{"formula": "RbGeSbI6", "sg": "P312, No. 149", "xc": "SevenNet-0 (machine-learned potential)", "volume of the unit cell [Å³]": 446.6, "number of atoms in the cell": 9, "volume per atom [Å³]": 49.62}